| formula | symmetry | method | remark | result |
|---|---|---|---|---|
| TlAg₂RhBr₆ | R3̄, rhombohedral | r²SCAN+rVV10 shifted to the HSE06 gap | - | refractive index at 589 nm (E ⊥ c) 2.42; refractive index at 589 nm for light polarized along c 2.45 |
| BaLaAuSeS₂ | Cmcm, orthorhombic | r²SCAN+rVV10 shifted to the HSE06 gap | - | refractive index na at 589 nm 2.82; real part of the refractive index for E ∥ b at 589 nm 2.72; refractive index at 589 nm for light polarized along c 2.77 |
| Rb2OsCl5F | I4mm | r²SCAN+rVV10 shifted to the HSE06 gap | - | refractive index at 589 nm (E ⊥ c) 1.88; refractive index at 589 nm for light polarized along c 1.87 |
| AcGaAlH | P3m1, trigonal | r²SCAN shifted to the HSE06 gap | - | refractive index at 589 nm (E ⊥ c) 4.44; refractive index at 589 nm for light polarized along c 3.32 |
| CsCeCo2Br8 | R-3 | r²SCAN+U+rVV10 shifted to the HSE06 gap | - | refractive index at 589 nm (E ⊥ c) 1.78; refractive index at 589 nm for light polarized along c 1.80 |
| CsRb₂UCl₆ | P2₁/c, monoclinic | r²SCAN+U shifted to the HSE06 gap | - | refractive index at 22° from [001] at a wavelength of 589 nm 1.65; real part of the refractive index for E ∥ b at 589 nm 1.66; real part of the refractive index at 589 nm with the electric field 11° off the a axis 1.66 |
| C₁₆H₁₅Cl₂NO₂S | P1̄, triclinic | r²SCAN+rVV10 shifted to the HSE06 gap | - | refractive index at 21° from [001] at a wavelength of 589 nm 1.71; index of refraction at 589 nm along a principal axis tilted 29° from b 1.75; real part of the refractive index at 589 nm with the electric field 33° off the a axis 1.96 |
| LiAg₂VSe₄ | I4̄2m, tetragonal | r²SCAN+rVV10 shifted to the HSE06 gap | - | refractive index at 589 nm (E ⊥ c) 3.69; refractive index at 589 nm for light polarized along c 4.31 |
| Ag₂AuIn | Fm3̄m, cubic | DFT (r2SCAN) | doubtful | n(589 nm) 1.618 |
| BaTaV₂O₈ | P1, triclinic | r²SCAN+U shifted to the HSE06 gap | - | refractive index at 45° from [001] at a wavelength of 589 nm 2.21; real part of the refractive index at 589 nm with the electric field 48° off the a axis 2.31; real part of the refractive index at 589 nm with the electric field 43° off the a axis 2.46 |
| C13H9Cu2N3O4 | Pc | r²SCAN+rVV10 shifted to the HSE06 gap | - | real part of the refractive index at 589 nm with the electric field 36° off the a axis 1.84; real part of the refractive index for E ∥ b at 589 nm 1.97; refractive index at 20° from [001] at a wavelength of 589 nm 2.03 |
| KCu2(SO4)2(OH)·H2O | Cm | r²SCAN shifted to the HSE06 gap | - | refractive index at 24° from [001] at a wavelength of 589 nm 1.63; real part of the refractive index for E ∥ b at 589 nm 1.67; real part of the refractive index at 589 nm with the electric field 52° off the a axis 1.75 |
| SrAg₂GeSe₄ | Pmn2₁, orthorhombic | r²SCAN+rVV10 shifted to the HSE06 gap | - | refractive index na at 589 nm 2.93; real part of the refractive index for E ∥ b at 589 nm 2.92; refractive index at 589 nm for light polarized along c 2.95 |
| Rb₂Co₂PtS₄ | Fmmm, orthorhombic | r²SCAN shifted to the HSE06 gap | - | refractive index na at 589 nm 2.79; real part of the refractive index for E ∥ b at 589 nm 2.86; refractive index at 589 nm for light polarized along c 2.53 |
| MnInBr2Cl | P21/m | r²SCAN+U+rVV10 shifted to the HSE06 gap | - | real part of the refractive index at 589 nm with the electric field 20° off the a axis 2.11; refractive index at 34° from [001] at a wavelength of 589 nm 2.15; real part of the refractive index for E ∥ b at 589 nm 2.19 |
| ZnTiF₆·6H₂O | R3̄, rhombohedral | r²SCAN+rVV10 shifted to the HSE06 gap | - | refractive index at 589 nm (E ⊥ c) 1.46; refractive index at 589 nm for light polarized along c 1.48 |